Calculated properties

DFT-r2SCAN run on RuIr3Si2 (#26) finished: principal component of the electric field gradient at the ruthenium site = 2.62 ×10²¹ V/m², Ru NQCC (absolute value) = 29.2 MHz, highest-frequency Ru NQR line = 8.47 MHz